First-principles data

According to r²SCAN with HSE06 band edges, Co on Zn's site in ZnSeO3 [Pnma] (in the growth that favours it most) has a formation energy (charge +3, Fermi level at VBM) of -0.47 eV, a formation energy (charge 0, Fermi level at VBM) of 0.46 eV and a formation energy (charge -1, Fermi level at VBM) of 4.26 eV.

At the r²SCAN+rVV10 with HSE06 band edges level, a vacant Te site (Va_Te) in BiSb₃Te₆ [R3m] (Wyckoff position 3a at (0, 0, 0.91), chemical potentials most favourable to the defect) (remark: further charges may be stable) shows a formation energy (charge +2, Fermi level at VBM) of 0.87 eV, a formation energy (charge +1, Fermi level at VBM) of 1.25 eV and a formation energy (charge 0, Fermi level at VBM) of 1.46 eV.

At the r²SCAN with HSE06 band edges level, a vacant Mn site (Va_Mn) in manganese tetraphosphide (MnP₄) [Cc] (Wyckoff position 4a at (0.22, 0.23, 0.22), chemical potentials most favourable to the defect) (remark: further charges may be stable) shows a formation energy (charge -1, Fermi level at VBM) of 2.55 eV and a formation energy (charge -2, Fermi level at VBM) of 3.70 eV.

At the r²SCAN with HSE06 band edges level, N substituting for S (N_S) in Zn₄Se₃S [P-43m] (under the most favorable growth conditions for the defect) shows a formation energy (charge +1, Fermi level at VBM) of 3.23 eV, a formation energy (charge 0, Fermi level at VBM) of 2.76 eV and a formation energy (charge -1, Fermi level at VBM) of 2.88 eV.